- silver copper niobium selenide AgCu2NbSe4 (space group P-42m), Nb monovacancy: DD-RSH-CAM (remark: further charges may be stable) transition level above valence band (+2/+1) 0.03 eV, transition level below conduction band (+2/+1) 2.44 eV, transition level above valence band (0/-2) 1.49 eV, transition level below conduction band (0/-2) 0.98 eV